{"formula": "Ba2GdUO6", "sg": "C2/m", "xc": "r2SCAN+U", "energy above the hull (EAH) [meV atom⁻¹]": 0.0, "ρ [g cm⁻³]": 7.58}
{"formula": "Ba2CaCu3F14", "sg": "C2/c", "xc": "r²SCAN", "energy above the hull (EAH) [meV atom⁻¹]": 0.0, "atomization energy per atom [eV/atom]": 4.42, "ρ [g cm⁻³]": 4.86}